Calculations on Zr2SeS [Imma, No. 74] with r²SCAN yield an average distance between Se and its 6 nearest neighbours of 2.791 Å.